BaAu₂O₄ (I4₁/a), Ba self-interstitial (Baᵢ)
functional: r²SCAN with HSE06 band edges
remark: further charges may be stable
transition level (+2/0) above Ev: 1.53 eV
transition level (+2/0) below Ec: 1.56 eV

wurtz-stannite Ag₂CdGeS₄, Ag on the Cd site (Ag(Cd))
functional: r²SCAN with HSE06 band edges
acceptor level (0/-1) above Ev: 0.11 eV
acceptor level (0/-1) below Ec: 1.65 eV